Computed values

| Formula | Symmetry | Theory | Result |
|---|---|---|---|
| LiTe3 | R-3m | optB86b-vdW | volume of the conventional unit cell (hexagonal axes) 332.0 Å³; number of formula units Z 3 |
| Ni₂SnO₅ | C2/c, monoclinic | r2SCAN+U+rVV10 | unit cell volume 1619 Å³; number of atoms in the cell 160; volume per atom 10.12 Å³ |